Computed values

Ag7PdF12 in R-3 by r²SCAN → formation energy relative to the convex hull 67 meV/atom, cohesion energy 2.98 eV per atom, total DOS at the Fermi energy 0.24 per eV per atom, γ_bare 11.4 mJ/(mol K²), density 6.07 g/cm3
trigonal nickel niobium oxide NiNb2O6 in #150 by r2SCAN+U → S_vib(50 K) 6.3 J/(mol K), S_vib(100 K) 31.5 J/(mol K), S_vib(200 K) 97.2 J/(mol K), S_vib(298 K) 157.5 J/(mol K), S_vib(600 K) 290.7 J/(mol K), S_vib(1000 K) 399.6 J/(mol K)